tetragonal CaCe2S2F4 [I4/mmm] / r2SCAN meta-GGA / conduction-band effective mass parallel to the ab plane: 0.40 m_0 / effective electron mass in the c direction: 3.7 m_0
vergasovaite (Cu3MoO5(SO4)) / r2SCAN meta-GGA / effective electron mass in the c direction: 5.5 m_0 / effective mass of electrons along the crystallographic b axis: 14 m_0 / electron effective mass along a: 29 m_0
rhombohedral Ra2PrBiO6 [R-3] / r2SCAN meta-GGA / conduction-band effective mass parallel to the ab plane: 0.44 m_0 / effective electron mass in the c direction: 0.45 m_0
CuSeO4 [P-1] / r2SCAN meta-GGA / me* (7° from [100]): 12 m_0 / effective mass of electrons at an angle of 12° to the crystallographic c axis: 31 m_0
orthorhombic technetium(VII) oxide [Pbca] / r2SCAN+rVV10 / effective mass of electrons along the crystallographic b axis: 3.6 m_0 / effective electron mass in the c direction: 5.5 m_0 / electron effective mass along a: 6.9 m_0
triclinic KLi2TiCl6 [P-1] / r2SCAN+U+rVV10 / effective mass of electrons at an angle of 14° to the normal of the (100) plane: 5.8 m_0 / electron effective mass at 5° from the b axis: 6.0 m_0
orthorhombic Mn3O2(BO3) [Pbam] / r2SCAN+U / effective electron mass in the c direction: 0.69 m_0 / electron effective mass along a: 5.9 m_0 / effective mass of electrons along the crystallographic b axis: 14 m_0
tetragonal BiOSe [I4/mmm] / r2SCAN meta-GGA / conduction-band effective mass parallel to the ab plane: 0.22 m_0 / effective electron mass in the c direction: 0.89 m_0